Calculated properties

At the GGA-PBEsol level, Nb2O5 in P2/m shows a conventional cell volume of 96.17 Å³ and a number of formula units Z of 1.
According to SevenNet-0 (machine-learned potential), monoclinic Rb₂PbGe₂Te₄ in C2/m has a conventional cell volume (18 atoms) of 667.8 Å³ and a volume per atom of 37.10 Å³.